Within r²SCAN, VKO3 (space group Pbcm) is found to have a vibrational entropy at 50 K of 16.0 J/(mol K), a vibrational entropy at 100 K of 43.5 J/(mol K), a vibrational entropy at 200 K of 90.5 J/(mol K), a vibrational entropy at 298 K of 126.0 J/(mol K), a vibrational entropy at 600 K of 200.0 J/(mol K) and a vibrational entropy at 1000 K of 260.0 J/(mol K).